First-principles data

Formula & Space group & System & Theory & Result \\
\hline
SnK$_{2}$As$_{2}$S$_{6}$ & P-3 & Sn-119 Mossbauer data & r²SCAN+rVV10 & isomer shift against CaSnO3 or SnO2 (Sn) 1.20 mm/s; quadrupole splitting (Sn) 0.10 mm/s; field gradient Vzz (Sn) -1.20 ×10²¹ V/m²; field gradient's asymmetry (Sn) 0.00 \\
SnTe$_{2}$Se & Cmcm & Sn-119 Mossbauer data & r²SCAN+rVV10 & isomer shift against CaSnO3 or SnO2 (Sn) 3.39 mm/s; quadrupole splitting (Sn) 0.17 mm/s; field gradient Vzz (Sn) -2.10 ×10²¹ V/m²; field gradient's asymmetry (Sn) 0.04 \\
C$_{14}$H$_{14}$N$_{2}$O$_{6}$Sn & C2/c & Sn-119 Mossbauer data & r²SCAN+rVV10 & isomer shift against CaSnO3 or SnO2 (Sn) 1.30 mm/s; quadrupole splitting (Sn) 4.03 mm/s; field gradient Vzz (Sn) -48.6 ×10²¹ V/m²; field gradient's asymmetry (Sn) 0.08 \\
Sn$_{3}$PbTe$_{4}$ & Pm-3m & Sn-119 Mossbauer data & r²SCAN+rVV10 & isomer shift against CaSnO3 or SnO2 (Sn) 3.52 mm/s; quadrupole splitting (Sn) 0.02 mm/s; field gradient Vzz (Sn) -0.197 ×10²¹ V/m²; field gradient's asymmetry (Sn) 0.00 \\
SnY$_{4}$Se$_{2}$ & Cmcm & Sn-119 Mossbauer data & r²SCAN+rVV10 & isomer shift against CaSnO3 or SnO2 (Sn) 1.79 mm/s; quadrupole splitting (Sn) 1.14 mm/s; field gradient Vzz (Sn) -12.6 ×10²¹ V/m²; field gradient's asymmetry (Sn) 0.77 \\
SnTlKSe$_{2}$ & C2/m & Sn-119 Mossbauer data & r²SCAN+rVV10 & isomer shift against CaSnO3 or SnO2 (Sn) 2.87 mm/s; quadrupole splitting (Sn) 1.40 mm/s; field gradient Vzz (Sn) -16.9 ×10²¹ V/m²; field gradient's asymmetry (Sn) 0.17 \\
SnMg$_{8}$ & I4/mmm & Sn-119 Mossbauer data & r²SCAN & isomer shift against CaSnO3 or SnO2 (Sn) 2.13 mm/s; quadrupole splitting (Sn) 0.42 mm/s; field gradient Vzz (Sn) -5.09 ×10²¹ V/m²; field gradient's asymmetry (Sn) 0.00 \\
SnPt$_{4}$Sr$_{2}$Ge$_{3}$ & P-4m2 & Sn-119 Mossbauer data & r²SCAN & isomer shift against CaSnO3 or SnO2 (Sn) 1.72 mm/s; quadrupole splitting (Sn) 1.14 mm/s; field gradient Vzz (Sn) -13.8 ×10²¹ V/m²; field gradient's asymmetry (Sn) 0.00 \\
SnPd$_{7}$ & Fm-3m & Sn-119 Mossbauer data & r²SCAN & isomer shift against CaSnO3 or SnO2 (Sn) 1.57 mm/s; quadrupole splitting (Sn) 0.00 mm/s \\
CsTlSnSe2 & C2/m & 119Sn Mössbauer spectrum & r²SCAN+rVV10 & isomer shift against CaSnO3 or SnO2 (Sn) 2.89 mm/s; quadrupole splitting (Sn) 1.53 mm/s; field gradient Vzz (Sn) -18.4 ×10²¹ V/m²; field gradient's asymmetry (Sn) 0.13 \\
SnCoTm & Pnma & Sn-119 Mossbauer data & r²SCAN & isomer shift against CaSnO3 or SnO2 (Sn) 1.60 mm/s; quadrupole splitting (Sn) -0.52 mm/s; field gradient Vzz (Sn) 6.09 ×10²¹ V/m²; field gradient's asymmetry (Sn) 0.46 \\
SnAu$_{2}$Mg$_{2}$ & P4/mbm & Sn-119 Mossbauer data & r²SCAN & isomer shift against CaSnO3 or SnO2 (Sn) 2.30 mm/s \\
SnAl$_{7}$Ba$_{2}$ & P-4m2 & Sn-119 Mossbauer data & r²SCAN & isomer shift against CaSnO3 or SnO2 (Sn) 2.10 mm/s; quadrupole splitting (Sn) 1.19 mm/s; field gradient Vzz (Sn) -14.3 ×10²¹ V/m²; field gradient's asymmetry (Sn) 0.00 \\
SnZnAg$_{2}$Sr & Imm2 & Sn-119 Mossbauer data & r²SCAN & isomer shift against CaSnO3 or SnO2 (Sn) 1.97 mm/s; quadrupole splitting (Sn) 0.64 mm/s; field gradient Vzz (Sn) -7.11 ×10²¹ V/m²; field gradient's asymmetry (Sn) 0.72 \\
SnZn$_{2}$Ag$_{5}$ & Immm & Sn-119 Mossbauer data & r²SCAN & isomer shift against CaSnO3 or SnO2 (Sn) 2.55 mm/s; quadrupole splitting (Sn) -0.20 mm/s; field gradient Vzz (Sn) 2.37 ×10²¹ V/m²; field gradient's asymmetry (Sn) 0.14 \\
Sn$_{4}$Sr$_{3}$Sb & I4/mcm & Sn-119 Mossbauer data & r²SCAN & isomer shift against CaSnO3 or SnO2 (Sn) 2.28 mm/s; quadrupole splitting (Sn) -0.46 mm/s; field gradient Vzz (Sn) 5.51 ×10²¹ V/m²; field gradient's asymmetry (Sn) 0.09 \\
Sn$_{3}$RhRu$_{2}$Mg$_{3}$ & P-62m & Sn-119 Mossbauer data & r²SCAN & isomer shift against CaSnO3 or SnO2 (Sn) 1.64 mm/s; quadrupole splitting (Sn) -0.93 mm/s; field gradient Vzz (Sn) 11.2 ×10²¹ V/m²; field gradient's asymmetry (Sn) 0.15 \\
SnGa$_{2}$Ba$_{5}$ & I4/mcm & Sn-119 Mossbauer data & r²SCAN & isomer shift against CaSnO3 or SnO2 (Sn) 1.91 mm/s; quadrupole splitting (Sn) -0.27 mm/s; field gradient Vzz (Sn) 3.25 ×10²¹ V/m²; field gradient's asymmetry (Sn) 0.00 \\
SnAgLiCl$_{6}$ & P-31c & Sn-119 Mossbauer data & r²SCAN & isomer shift against CaSnO3 or SnO2 (Sn) 0.76 mm/s; quadrupole splitting (Sn) -0.04 mm/s; field gradient Vzz (Sn) 0.45 ×10²¹ V/m²; field gradient's asymmetry (Sn) 0.00 \\
Sn$_{2}$CuTi$_{6}$ & P-62m & Sn-119 Mossbauer data & r²SCAN & isomer shift against CaSnO3 or SnO2 (Sn) 1.73 mm/s; quadrupole splitting (Sn) -1.39 mm/s; field gradient Vzz (Sn) 16.7 ×10²¹ V/m²; field gradient's asymmetry (Sn) 0.00 \\
SnZnAg$_{14}$ & Amm2 & Sn-119 Mossbauer data & r²SCAN & isomer shift against CaSnO3 or SnO2 (Sn) 2.05 mm/s; quadrupole splitting (Sn) 0.13 mm/s \\
SnAg$_{4}$Ba$_{2}$Ge$_{3}$ & P-4m2 & Sn-119 Mossbauer data & r²SCAN & isomer shift against CaSnO3 or SnO2 (Sn) 2.22 mm/s; quadrupole splitting (Sn) 1.47 mm/s; field gradient Vzz (Sn) -17.7 ×10²¹ V/m²; field gradient's asymmetry (Sn) 0.00 \\
SnSc$_{5}$ & Cmmm & Sn-119 Mossbauer data & r²SCAN & isomer shift against CaSnO3 or SnO2 (Sn) 1.60 mm/s; quadrupole splitting (Sn) -0.26 mm/s; field gradient Vzz (Sn) 2.79 ×10²¹ V/m²; field gradient's asymmetry (Sn) 0.83 \\
Ba2Pd4SnBi3 & P-4m2 & 119Sn Mössbauer spectrum & r²SCAN+rVV10 & isomer shift against CaSnO3 or SnO2 (Sn) 2.11 mm/s; quadrupole splitting (Sn) 1.20 mm/s; field gradient Vzz (Sn) -14.5 ×10²¹ V/m²; field gradient's asymmetry (Sn) 0.00 \\
Y5SnSi2 & I4/mcm & 119Sn Mössbauer spectrum & r²SCAN & isomer shift against CaSnO3 or SnO2 (Sn) 1.69 mm/s \\
Sr2SnO4 & Cmce & 119Sn Mössbauer spectrum & r²SCAN & isomer shift against CaSnO3 or SnO2 (Sn) 0.11 mm/s; quadrupole splitting (Sn) 0.61 mm/s; field gradient Vzz (Sn) -7.30 ×10²¹ V/m²; field gradient's asymmetry (Sn) 0.21 \\
Sn$_{3}$Fe$_{2}$Ti$_{3}$ & P-62m & Sn-119 Mossbauer data & r²SCAN & isomer shift against CaSnO3 or SnO2 (Sn) 1.72 mm/s; quadrupole splitting (Sn) 1.05 mm/s; field gradient Vzz (Sn) -11.8 ×10²¹ V/m²; field gradient's asymmetry (Sn) 0.65 \\
SnZn$_{2}$Rh$_{5}$B$_{2}$ & P4/mbm & Sn-119 Mossbauer data & r²SCAN & isomer shift against CaSnO3 or SnO2 (Sn) 1.41 mm/s; quadrupole splitting (Sn) -0.93 mm/s; field gradient Vzz (Sn) 11.2 ×10²¹ V/m²; field gradient's asymmetry (Sn) 0.00 \\
SnPd$_{15}$Sc$_{4}$ & P4/mmm & Sn-119 Mossbauer data & r²SCAN & isomer shift against CaSnO3 or SnO2 (Sn) 1.74 mm/s; quadrupole splitting (Sn) 0.01 mm/s \\
SnBa & Cmcm & Sn-119 Mossbauer data & r²SCAN & isomer shift against CaSnO3 or SnO2 (Sn) 2.02 mm/s; quadrupole splitting (Sn) 1.75 mm/s; field gradient Vzz (Sn) -19.7 ×10²¹ V/m²; field gradient's asymmetry (Sn) 0.66 \\
SnSeS & P6$_{3}$mc & Sn-119 Mossbauer data & r²SCAN+rVV10 & isomer shift against CaSnO3 or SnO2 (Sn) 1.23 mm/s; quadrupole splitting (Sn) -0.06 mm/s; field gradient Vzz (Sn) 0.68 ×10²¹ V/m²; field gradient's asymmetry (Sn) 0.00 \\
SnAuPt$_{6}$ & P4/mmm & Sn-119 Mossbauer data & r²SCAN & isomer shift against CaSnO3 or SnO2 (Sn) 1.16 mm/s; quadrupole splitting (Sn) 0.20 mm/s; field gradient Vzz (Sn) -2.40 ×10²¹ V/m²; field gradient's asymmetry (Sn) 0.00 \\